Simulation summary

The N_O–Mg_Sc center in C-type Sc2O3 was studied in DFT-HSE06 (remark: Mg_Sc–N_O(+4) can rearrange into a lower defect; the host may rearrange around Mg_Sc–N_O(+4)), where its trap level Et − Ev (+3/+4) equals 0.62 eV and its trap depth Ec − Et (+3/+4) equals 5.08 eV.

Within r2SCAN with HSE06 band edges, F_O in Ba2SrTeO6 (R-3, rhombohedral) is found to have a trap level Et − Ev (-1/+1) of 3.71 eV and a trap depth Ec − Et (-1/+1) of 1.57 eV.

Gd_Sr in Sr4As2O (I4/mmm, tetragonal) (Wyckoff position 4c at (0, 0.5, 0)) was studied in DFT-HSE06 (remark: 4f levels left out), where its trap level Et − Ev (0/+1) equals 1.83 eV and its trap depth Ec − Et (0/+1) equals 0.00 eV.

B_Sn in orthorhombic Ca2Sn was studied in r2SCAN with HSE06 band edges, where its trap level Et − Ev (-1/0) equals 0.12 eV and its trap depth Ec − Et (-1/0) equals 0.27 eV.